Simulation summary

With PBEsol with spin–orbit coupling, we obtain for the La-Sn compound LaSn (space group No. 63) an electron-phonon coupling strength of 0.30, a relative contribution of the three lowest phonon branches to λ of 39 %, a critical temperature for superconductivity of 0.00 K, a T_c^aniso of 0.00 K, a Sommerfeld constant γ including the electron-phonon factor (1 + λ) of 4.8 mJ/(K² mol of formula units) and a total DOS at the Fermi level (both spins) of 0.78 per eV per atom.
Calculations on the La-Ni-Rh-Sn compound LaNiRh₄Sn₂ (space group No. 166) with r2SCAN yield a La 5d partial density of states at the Fermi level per eV per La atom of 0.74, a La 4f partial density of states at the Fermi level per eV per La atom of 0.060, a Ni 3d partial density of states at the Fermi level per eV per Ni atom of 1.29, a Rh 4d partial density of states at the Fermi level per eV per Rh atom of 0.50, a Sn 5s partial density of states at the Fermi level per eV per Sn atom of 0.032 and a Sn 5p partial density of states at the Fermi level per eV per Sn atom of 0.25.
Calculations on ordered Ga₀.₈₇₅Al₀.₁₂₅Te₀.₂₅Se₀.₇₅ (space group No. 156) with GLLB-SC yield a hole effective mass m_h* harmonically averaged over directions of 0.365 mₑ.
With r2SCAN, we obtain for the Nb-Ru-Sn compound Nb₂Ru₃Sn₂ (space group No. 160) (at 600 K) a lattice thermal conductivity (κ_l) along [100] of 5.2 W/m·K, a b-direction phonon thermal conductivity k_ph of 5.2 W/m·K and a κ_L along c of 4.9 W/m·K.
With r²SCAN+rVV10, we obtain for the (001) surface of B2 O6 Pb3 (space group No. 12) a surface formation energy of 0.24 J/m2.
With r2SCAN, we obtain for the francium lead fluoride FrPbF₃ (space group No. 161) a d_NN(Pb–F) of 2.34 Å and a d_NN(Fr–F) of 3.21 Å.
Calculations on the rhodium indium silicide Rh₂InSi (space group No. 123) with r2SCAN yield a Rh 4d partial density of states at the Fermi level per eV per Rh atom of 0.34, an In 5s partial density of states at the Fermi level per eV per In atom of 0.034, an In 5p partial density of states at the Fermi level per eV per In atom of 0.16 and a Si 3p partial density of states at the Fermi level per eV per Si atom of 0.15.
Calculations on the Ba-Ir-Ga compound BaIrGa (space group No. 194) with r2SCAN yield a d_NN(Ir–Ga) of 2.47 Å and a d_NN(Ba–Ir) of 3.48 Å.
Calculations on ordered Sr₃.₅Ca₀.₅IrO₆ (space group No. 155) with r²SCAN shifted to the HSE06 gap yield an index of refraction at 589 nm for light polarized perpendicular to the c-axis of 1.25 and a RI at 589 nm (along c) of 1.69.
With r2SCAN, we obtain for Si substituting for C in Hf3AlCN (space group P-3m1) (1 in 8) (remark: doubtful: the average over energy may be far from the value at the Fermi level itself, and can even change the other way) a density of states within about 0.4 eV of the Fermi energy of 0.339 states/eV per atom.
Calculations on Ru(0001) bonded to polar orthorhombic hafnia-structured ZrO₂(100) with r²SCAN+rVV10 yield an interfacial separation of 1.68 Å.
Calculations on the Y-Ir-Au-Al compound Y₂IrAuAl₄ (space group No. 38) with r2SCAN yield a calculated band gap with SOC of 0.00 eV.
With r2SCAN, we obtain for the Ba-Mg-Al compound BaMg₉Al₂ (space group No. 141) an interband part of Im ε(ω) at a photon energy of 3 eV of 6.5 and an interband part of Im ε(ω) at a photon energy of 5 eV of 1.5.
With r2SCAN, we obtain for the lanthanum rhodium silicide LaRhSi₃ (space group No. 107) a ρ of 6.01 g/cm3, an E_hull (compound itself excluded from the hull) of -58 meV per atom, a cohesive energy E_c of 5.54 eV/atom and an electronic DOS g(E_F) of 0.36 per eV per atom.
With HSE06, we obtain for the (110) surface of Ti-Ni compound Ti₂Ni (space group No. 63) (8.5 Å film) (remark: doubtful: it includes the strain energy of another functional's geometry) a surface formation energy of 2.29 J/m2.
With r2SCAN, we obtain for BaRu2Ge2 (space group Fddd) a T_c (μ* = 0.10) of 0.00 K and a T_c (μ* = 0.16) of 0.00 K.
With r2SCAN, we obtain for YMg4Cu (space group Cmmm) a Fermi-level density of states of 0.49 per eV per atom.
With B3PW91, we obtain for KNa2P (space group Fm-3m) a calculated direct band gap of 2.269 eV.
Calculations on the Sr-Zn-Ga-Sn compound Sr₂Zn₃Ga₄Sn (space group No. 115) with r2SCAN yield a DOS at E_F with SOC of 0.27 per eV per atom.
Calculations on C16H20N2O8 (space group P-1) with r²SCAN+rVV10 shifted to the HSE06 gap yield a calculated excess of the optical onset over the energy gap of 0.18 eV, a direct absorption onset at α = 10 μm⁻¹ of 2.84 eV and an α_dir(589 nm) of 0.00 per μm.
With r2SCAN, we obtain for the barium yttrium silver sulfide BaYAgS₃ (space group No. 63) a clamped-ion dielectric permittivity ε(∞) of 5.81, an ionic dielectric constant of 10.1, a RI of 2.41, an optical anisotropy Δn of 0.138, an optical reflectivity at photon energies below E_g of 0.171 and an electronic polarizability α_e of 21.6 Å³ per formula unit.
Calculations on the Fe-Pd-Cu-Al compound Fe₂Pd₃CuAl₆ (space group No. 123) (double counting: fixed, bands: pbesol, kelvin: 600) with PBEsol+DMFT at 600 K with a fixed double counting yield a magnetic-ion contribution to the states at the poorer edge of the DMFT gap (0 if there is no gap or a wide band sets it) of 0.00 %.
With r²SCAN with HSE06 band edges, we obtain for the point defect C_As in As1 Be1 P1 Sn1 (space group No. 24) a (0/1−) acceptor level above the valence band of 0.03 eV and a (0/1−) acceptor level below the conduction band of 1.35 eV.
Calculations on the rubidium lithium scandium antimonide RbLi₂ScSb₂ (space group No. 164) with r²SCAN with spin–orbit coupling yield a valence-band spin splitting Δ_v of 0.00 meV, a valence-band spin-splitting coefficient α of 0.00 eV Å, a spin splitting of the conduction band of 0.00 meV and a conduction band spin splitting parameter α_c of 0.00 eV Å.